Computed values

Q: What does r2SCAN+rVV10 give for Sr2ZnS3 (Pnma)?
A: The Wulff shape elongation is 1.04, the ECS flatness is 1.04, the relative area of the most exposed facet family in the Wulff construction is 28 %, the mean specific surface energy of the Wulff polyhedron is 0.71 J m-2, the energy of formation for a particle 5 nanometres in size is -1.823 eV per atom and the sphericity of the equilibrium crystal shape is 0.92.